Simulation summary

Crystal	Symmetry	Case	Theory	Remark	Result
trigonal Sb(SO4)2	P-3m1, no. 164	-	r2SCAN+rVV10	-	mean Bader charge (Sb) 2.79 e; mean Bader charge (S) 4.07 e; mean Bader charge (O) -1.37 e
hexagonal Al5C3N	P6_3/mmc, no. 194	-	r2SCAN+rVV10	-	formation energy -0.50 eV/atom
Sr2Au4GaAl3	P-4m2	-	r²SCAN	-	calculated band gap with spin-orbit coupling 0.00 eV
orthorhombic Cu2AuZn8	Imm2, no. 44	-	r²SCAN	-	states at Fermi level with spin-orbit coupling 0.22 per eV per atom
tetragonal PtAu6Zn	I4/mmm, no. 139	-	r²SCAN	-	absorption of a small sphere in water (400 to 700 nm) 23 μm²/μm³; absorption of a small sphere in water (700 to 1350 nm) 4.8 μm²/μm³
monoclinic CsRbPo5	Cm, no. 8	-	r2SCAN+rVV10	-	states at the Fermi level per eV per atom of its element (Po 6p) 0.072
monoclinic TiS2I2	C2/m, no. 12	-	r2SCAN+rVV10	-	cohesive energy 3.67 eV/atom; density 4.21 g/cm³; formation energy with spin-orbit coupling -0.868 eV/atom
copper metaborate CuB2O4	-	-	r²SCAN	-	cohesive energy 6.04 eV per atom
monoclinic Y6Bi2SbSe3	C2/m, no. 12	-	r2SCAN+rVV10	-	resistivity times mean free path along worst axis 24.3 ×10⁻¹⁶ Ω m²
triclinic CoZnI3Br	P1, no. 1	-	rVV10	-	lowest optical phonon at the zone centre (negative if imaginary) 47.03 cm⁻¹
triclinic C6H5NO2	P-1, no. 2	pressure: 2 GPa	HSE06+BSE	-	binding energy of the lowest direct exciton 2.411 eV; energy of the lowest bright exciton 3.273 eV
Ca2Pd4P3	I-4m2	-	r²SCAN	-	elastic constant (C11) 169 GPa; elastic constant (C12) 81.8 GPa; elastic constant (C13) 83.2 GPa; elastic constant (C33) 193 GPa; elastic constant (C44) 32.1 GPa; elastic constant (C66) 32.9 GPa
monoclinic SiAs	C2/m, no. 12	Te-for-As substitution (TeAs), atomic position 4i: 0.04, 0, 0.32	HSE	-	transition level above valence band (+1/-1) 1.30 eV; transition level below conduction band (+1/-1) 0.22 eV
trigonal KCaVCl6	P-31c, no. 163	-	r2SCAN+U+rVV10	-	energy above hull 22 meV/atom; density 2.26 g/cm³
V3S	P42/nbc	(110) surface, ending in V over 2 V	r²SCAN	-	outer atoms move out from slab middle (V) -0.34 Å
tetragonal Sc2MoInC	P4/mmm, no. 123	-	r²SCAN	-	volume 17.2 Å³/atom
trigonal Rh4NiCu	P3m1, no. 156	-	DFT-LDA	-	formation energy 0.10 eV/atom
thoreaulite (SnTa2O6)	-	Fe interstitial (Fe(i))	the study of a defect (r2SCAN, against HSE06's band edges)	-	defect's formation energy in mid-gap, under the growth that favours it 1.59 eV; interstitial's formation energy in mid-gap, from its element 1.59 eV
tetragonal Ta2NbMn3	P4/mmm, no. 123	-	r²SCAN	-	volume 14.2 Å³/atom
rhombohedral Ta12V	R-3m, no. 166	-	r²SCAN	-	states at the Fermi level per eV per atom of its element (Ta 5d) 0.60; states at the Fermi level per eV per atom of its element (V 3d) 0.96
orthorhombic ScZrSi2	Amm2, no. 38	-	r²SCAN	-	states at the Fermi level 0.38 per eV per atom
PtO2 on MoSi2N4	-	-	r2SCAN+rVV10 with HSE06 band edges	-	electron barrier from the lower sheet into the upper -1.21 eV
AlB4As3P2	Fmm2	-	GFN1-xTB (tight binding)	doubtful: it relaxed to a cell whose proportions differ from the given one's by over 8%	density of states within about 0.2 eV of the Fermi level 0.130 states/eV per atom
Zr2AlSi3	Amm2	-	r²SCAN	-	states at the Fermi level per eV per atom of its element (Zr 4d) 0.51; states at the Fermi level per eV per atom of its element (Al 3p) 0.12; states at the Fermi level per eV per atom of its element (Si 3p) 0.094
C8H4KNO2	P21/c	-	r2SCAN+rVV10	-	layer thickness between outermost nuclei 13.67 Å; layer spacing in the crystal 13.45 Å; shortest contact between layers 2.29 Å
monoclinic Sc3Hf4N8	C2/m, no. 12	-	r²SCAN	-	reflectance (450 nm) 28 %; reflectance (550 nm) 23 %; reflectance (633 nm) 18 %; reflectance (650 nm) 16 %
NiWO4	P2/c	at 600 K	r2SCAN+U	-	median free path (heat carriers) 16 nm; median speed (heat carriers) 2.8 km/s; median lifetime (heat carriers) 4.9 ps
CoCmO3	R-3c	-	r2SCAN+U	-	electron mass (in the ab plane) 0.77 m_e; electron mass (along c) 0.88 m_e
hexagonal BN	-	B–B defect pair (BN–BN)	r²SCAN	B_N(+1) may not be converged	binding energy (positive if they attract) (B_N(0) + B_N(+1) → B_N–B_N(+1)) 3.51 eV
orthorhombic ordered Hg0.25Zn0.75O	Pmn2_1, no. 31	-	r²SCAN	-	nearest neighbours (Zn–O) 1.96 Å; nearest neighbours (Hg–O) 2.25 Å
VAl2	Cmmm	-	PET-OMat-S (machine-learned potential)	-	lowest optical phonon at the zone centre (negative if imaginary) 182.1 cm⁻¹
Ga3AlO6	R-3	holes	HSE06 with spin–orbit coupling	-	Seebeck coefficient at 900 K (doping 1e+18 per cm³) 863 μV/K; Seebeck coefficient at 900 K (doping 1e+19 per cm³) 665 μV/K; Seebeck coefficient at 900 K (doping 1e+20 per cm³) 466 μV/K; Seebeck coefficient at 900 K (doping 1e+21 per cm³) 271 μV/K